{"compound": "FrLiHgTe2", "space_group": "I-4m2", "method": "mBEEF", "volume of the conventional unit cell [Å³]": 355.8, "number of formula units Z": 2, "volume per atom [Å³]": 35.58}
{"compound": "rhombohedral Y2GeBr2", "space_group": "R-3m", "method": "HSE06+D3(BJ)", "unit-cell volume (hexagonal axes) [Å³]": 413.3, "number of atoms in the cell": 15}
{"compound": "monoclinic potassium magnesium manganese fluoride (K2MgMnF6)", "space_group": "C2/m", "method": "DFT-PBE", "cell volume (20 atoms) [Å³]": 288.7, "volume per atom [Å³]": 14.44}
{"compound": "TaGa", "space_group": "Cmcm", "method": "MS0", "unit-cell volume [Å³]": 127.2, "number of formula units Z": 4}
{"compound": "monoclinic titanium platinum silicide (TiPtSi2)", "space_group": "P21/m", "method": "DFT-PBE", "unit-cell volume (Z = 2) [Å³]": 126.4}
{"compound": "NbRuCoAg", "space_group": "Pmmm", "method": "MACE-MPA-0 (machine-learned potential)", "remark": "doubtful: it relaxed to a cell whose proportions differ from the given one's by over 8%", "unit-cell volume [Å³]": 59.23, "number of atoms in the cell": 4, "volume per atom [Å³]": 14.81}
{"compound": "orthorhombic titanium aluminum germanide (TiAlGe)", "space_group": "Cmmm", "method": "DFT-r2SCAN", "volume of the unit cell [Å³]": 189.2, "number of atoms in the cell": 12}
{"compound": "monoclinic intermetallic La3Cu2Zn4", "space_group": "C2/m", "method": "DFT-r2SCAN", "volume of the unit cell [Å³]": 394.1, "number of formula units Z": 2}
{"compound": "cubic lanthanum yttrium nitride (LaY3N4)", "space_group": "Pm-3m", "method": "PET-OMat-S (machine-learned potential)", "unit-cell volume [Å³]": 126.4, "number of atoms in the cell": 8, "volume per atom [Å³]": 15.79}
{"compound": "CaGaSi", "space_group": "Imma", "method": "DFT-HSE06", "unit cell volume (Z = 4) [Å³]": 233.0}
{"compound": "monoclinic Ba4SiGe3", "space_group": "Cm", "method": "DFT-HSE06", "unit cell volume [Å³]": 522.9, "number of formula units Z": 2, "volume per atom [Å³]": 32.68}
{"compound": "hexagonal titanium platinum germanide (TiPtGe)", "space_group": "P63mc", "method": "DFT-HSE06", "volume of the unit cell [Å³]": 96.44, "number of atoms in the cell": 6}
{"compound": "tetragonal calcium copper magnesium silicide (CaCuMgSi2)", "space_group": "I-4m2", "method": "PET-MAD-S 1.6 (machine-learned potential)", "cell volume V [Å³]": 184.5, "number of atoms in the cell": 10}
{"compound": "orthorhombic TaNb3AsP3", "space_group": "Pmm2", "method": "DFT-PBEsol", "unit-cell volume [Å³]": 127.3, "number of atoms in the cell": 8, "volume per atom [Å³]": 15.92}
{"compound": "monoclinic zirconium telluride (ZrTe3)", "space_group": "P21/m", "method": "r2SCAN+D4", "volume of the conventional unit cell [Å³]": 239.2, "number of atoms in the cell": 8, "volume per atom [Å³]": 29.90}
{"compound": "monoclinic gadolinium iridium oxide (GdIrO3)", "space_group": "P21/c", "method": "DFT-r2SCAN", "volume of the unit cell (20 atoms) [Å³]": 266.0}
{"compound": "cubic intermetallic Ti4Ta3V", "space_group": "Im-3m", "method": "DFT-r2SCAN", "volume of the conventional unit cell (16 atoms) [Å³]": 276.6, "volume per atom [Å³]": 17.29}
{"compound": "CsCl-type LuHg", "space_group": "Pm-3m", "method": "DFT-PBEsol", "unit-cell volume [Å³]": 46.36, "number of formula units Z": 1, "volume per atom [Å³]": 23.18}
{"compound": "triclinic C11H17ClPd", "space_group": "P-1", "method": "r2SCAN+rVV10", "unit cell volume [Å³]": 498.0, "number of atoms in the cell": 60}
{"compound": "tetragonal intermetallic La2Rh4PdBi3", "space_group": "P-4m2", "method": "HISS", "unit cell volume (Z = 1) [Å³]": 216.8}
{"compound": "triclinic copper cobalt fluoride (Cu3CoF8)", "space_group": "P1", "method": "r2SCAN+U", "conventional cell volume (Z = 1) [Å³]": 156.5, "volume per atom [Å³]": 13.04}
{"compound": "chalcopyrite MgSiP2", "space_group": "I-42d", "method": "DFT-PBEsol", "conventional cell volume [Å³]": 331.4, "number of formula units Z": 4}
{"compound": "monoclinic cesium copper selenide (CsCuSe4)", "space_group": "P21", "method": "DFT-r2SCAN", "volume of the unit cell (12 atoms) [Å³]": 378.4}
{"compound": "rhombohedral LaGa3B4O12", "space_group": "R32", "method": "SevenNet-l3i5 (machine-learned potential)", "unit cell volume (hexagonal axes, 60 atoms) [Å³]": 614.7}
{"compound": "antifluorite Li2Se", "space_group": "Fm-3m", "method": "r2SCAN+D3", "conventional cell volume (Z = 4) [Å³]": 207.6, "volume per atom [Å³]": 17.30}
{"compound": "orthorhombic chromium oxide (Cr4O5)", "space_group": "Cmcm", "method": "DFT-PBE", "volume of the unit cell (Z = 4) [Å³]": 360.0}
{"compound": "Fr6Te2SeS", "space_group": "P3", "method": "PET-MAD-S 1.6 (machine-learned potential)", "unit cell volume [Å³]": 470.1, "number of formula units Z": 1}
{"compound": "MgCu4Sn", "space_group": "F-43m", "method": "DFT-PBE", "unit cell volume (24 atoms) [Å³]": 357.2}
{"compound": "monoclinic rhenium silicide (Re4Si7)", "space_group": "Cm", "method": "r2SCAN0", "unit cell volume [Å³]": 590.5, "number of atoms in the cell": 44}
{"compound": "trigonal intermetallic MnFeAl", "space_group": "P3m1", "method": "DFT-r2SCAN", "unit cell volume (Z = 2) [Å³]": 79.44}
{"compound": "orthorhombic magnesium zinc oxide (Mg3ZnO4)", "space_group": "Cmmm", "method": "RPBE", "unit-cell volume [Å³]": 162.7, "number of formula units Z": 2, "volume per atom [Å³]": 10.17}
{"compound": "cubic calcium niobium iridium oxide (Ca2NbIrO6)", "space_group": "Fm-3m", "method": "DFT-PBEsol", "unit cell volume (40 atoms) [Å³]": 485.9}